Calculated properties

r2SCAN meta-GGA predicts that K2Cu3CdF12 (R-3m) has a states at the Fermi level per eV per atom of its element (Cu 3d) of 0.83, a states at the Fermi level per eV per atom of its element (Cd 4d) of 0.00 and a states at the Fermi level per eV per atom of its element (F 2p) of 0.11. r2SCAN meta-GGA gives Ni4IrPd3 (I4/mmm) a states at the Fermi level per eV per atom of its element (Ni 3d) of 1.11, a states at the Fermi level per eV per atom of its element (Ir 5d) of 0.94 and a states at the Fermi level per eV per atom of its element (Pd 4d) of 0.39. r2SCAN+rVV10 predicts that Ge3As2Te6 (R3m) has a states at the Fermi level per eV per atom of its element (Ge 4s) of 0.025, a states at the Fermi level per eV per atom of its element (Ge 4p) of 0.034, a states at the Fermi level per eV per atom of its element (As 4s) of 0.003, a states at the Fermi level per eV per atom of its element (As 4p) of 0.11, a states at the Fermi level per eV per atom of its element (Te 5s) of 0.005 and a states at the Fermi level per eV per atom of its element (Te 5p) of 0.066. r2SCAN meta-GGA predicts that CaIr2GaAs (P4/nmm) has a states at the Fermi level per eV per atom of its element (Ca 3d) of 0.23, a states at the Fermi level per eV per atom of its element (Ir 5d) of 0.35, a states at the Fermi level per eV per atom of its element (Ga 4s) of 0.041, a states at the Fermi level per eV per atom of its element (Ga 4p) of 0.38, a states at the Fermi level per eV per atom of its element (As 4s) of 0.026 and a states at the Fermi level per eV per atom of its element (As 4p) of 0.21. r2SCAN meta-GGA gives Y2IrPtSi4 (Amm2) a states at the Fermi level per eV per atom of its element (Y 4d) of 0.44, a states at the Fermi level per eV per atom of its element (Ir 5d) of 0.28, a states at the Fermi level per eV per atom of its element (Pt 5d) of 0.16 and a states at the Fermi level per eV per atom of its element (Si 3p) of 0.21. r2SCAN meta-GGA predicts that Sc2NbMn5B2 (P4/mbm) has a states at the Fermi level per eV per atom of its element (Sc 3d) of 0.49, a states at the Fermi level per eV per atom of its element (Nb 4d) of 0.36, a states at the Fermi level per eV per atom of its element (Mn 3d) of 0.56 and a states at the Fermi level per eV per atom of its element (B 2p) of 0.13. r2SCAN meta-GGA predicts that NiRh2Pd2 (P-3m1) has a states at the Fermi level per eV per atom of its element (Ni 3d) of 0.59, a states at the Fermi level per eV per atom of its element (Rh 4d) of 1.67 and a states at the Fermi level per eV per atom of its element (Pd 4d) of 0.59. r2SCAN meta-GGA predicts that Li2BaAl2Ge2 (R-3m) has a states at the Fermi level per eV per atom of its element (Ba 5d) of 0.35, a states at the Fermi level per eV per atom of its element (Al 3p) of 0.065, a states at the Fermi level per eV per atom of its element (Ge 4s) of 0.023 and a states at the Fermi level per eV per atom of its element (Ge 4p) of 0.12. r2SCAN+rVV10 gives Yb4Bi3 (I-43d) a states at the Fermi level per eV per atom of its element (Yb 5d) of 0.11, a states at the Fermi level per eV per atom of its element (Yb 4f) of 3.37, a states at the Fermi level per eV per atom of its element (Bi 6s) of 0.005 and a states at the Fermi level per eV per atom of its element (Bi 6p) of 0.14. r2SCAN meta-GGA gives SrLaRh2O6 (Imm2) a states at the Fermi level per eV per atom of its element (Sr 4d) of 0.039, a states at the Fermi level per eV per atom of its element (La 5d) of 0.066, a states at the Fermi level per eV per atom of its element (La 4f) of 0.019, a states at the Fermi level per eV per atom of its element (Rh 4d) of 1.13 and a states at the Fermi level per eV per atom of its element (O 2p) of 0.25. r2SCAN meta-GGA predicts that MgCu2Ag (Pmmn) has a states at the Fermi level per eV per atom of its element (Cu 3d) of 0.067 and a states at the Fermi level per eV per atom of its element (Ag 4d) of 0.036. r2SCAN meta-GGA predicts that V5Si3 (P63/mcm) has a states at the Fermi level per eV per atom of its element (V 3d) of 0.81 and a states at the Fermi level per eV per atom of its element (Si 3p) of 0.047. r2SCAN meta-GGA predicts that MgZrNiPt (F-43m) has a states at the Fermi level per eV per atom of its element (Zr 4d) of 0.60, a states at the Fermi level per eV per atom of its element (Ni 3d) of 0.42 and a states at the Fermi level per eV per atom of its element (Pt 5d) of 0.22. r2SCAN meta-GGA predicts that YScNiRu (P4mm) has a states at the Fermi level per eV per atom of its element (Y 4d) of 0.28, a states at the Fermi level per eV per atom of its element (Sc 3d) of 0.29, a states at the Fermi level per eV per atom of its element (Ni 3d) of 0.25 and a states at the Fermi level per eV per atom of its element (Ru 4d) of 0.26. r2SCAN meta-GGA gives LaAu3Ge (Cm) a states at the Fermi level per eV per atom of its element (La 5d) of 0.83, a states at the Fermi level per eV per atom of its element (La 4f) of 0.096, a states at the Fermi level per eV per atom of its element (Au 5d) of 0.077, a states at the Fermi level per eV per atom of its element (Ge 4s) of 0.050 and a states at the Fermi level per eV per atom of its element (Ge 4p) of 0.35. r2SCAN meta-GGA gives Mo2Pd6Ag (P-6m2) a states at the Fermi level per eV per atom of its element (Mo 4d) of 1.13, a states at the Fermi level per eV per atom of its element (Pd 4d) of 0.62 and a states at the Fermi level per eV per atom of its element (Ag 4d) of 0.038. r2SCAN meta-GGA predicts that Sr3Zn2Ga2 (C2/m) has a states at the Fermi level per eV per atom of its element (Sr 4d) of 0.74, a states at the Fermi level per eV per atom of its element (Zn 3d) of 0.007, a states at the Fermi level per eV per atom of its element (Ga 4s) of 0.027 and a states at the Fermi level per eV per atom of its element (Ga 4p) of 0.60. r2SCAN meta-GGA gives YPb3 (Pm-3m) a states at the Fermi level per eV per atom of its element (Y 4d) of 0.70, a states at the Fermi level per eV per atom of its element (Pb 6s) of 0.095 and a states at the Fermi level per eV per atom of its element (Pb 6p) of 0.51. r2SCAN meta-GGA gives Zr2CrPd (P4/mmm) a states at the Fermi level per eV per atom of its element (Zr 4d) of 0.72, a states at the Fermi level per eV per atom of its element (Cr 3d) of 0.62 and a states at the Fermi level per eV per atom of its element (Pd 4d) of 0.22. r2SCAN meta-GGA gives CaMgAl3 (I-4m2) a states at the Fermi level per eV per atom of its element (Ca 3d) of 0.28 and a states at the Fermi level per eV per atom of its element (Al 3p) of 0.23. r2SCAN+rVV10 predicts that BaLa4S5 (C2/m) has a states at the Fermi level per eV per atom of its element (Ba 5d) of 0.47, a states at the Fermi level per eV per atom of its element (La 5d) of 0.78, a states at the Fermi level per eV per atom of its element (La 4f) of 0.18 and a states at the Fermi level per eV per atom of its element (S 3p) of 0.055. r2SCAN meta-GGA predicts that YNi5Zn7 (Imm2) has a states at the Fermi level per eV per atom of its element (Y 4d) of 0.77, a states at the Fermi level per eV per atom of its element (Ni 3d) of 0.49 and a states at the Fermi level per eV per atom of its element (Zn 3d) of 0.011. r2SCAN meta-GGA predicts that Y3Cu2Au (P-3m1) has a states at the Fermi level per eV per atom of its element (Y 4d) of 0.63, a states at the Fermi level per eV per atom of its element (Cu 3d) of 0.081 and a states at the Fermi level per eV per atom of its element (Au 5d) of 0.075. r2SCAN meta-GGA predicts that Mg3Pt12Bi (P4/mmm) has a states at the Fermi level per eV per atom of its element (Pt 5d) of 0.81, a states at the Fermi level per eV per atom of its element (Bi 6s) of 0.015 and a states at the Fermi level per eV per atom of its element (Bi 6p) of 0.15.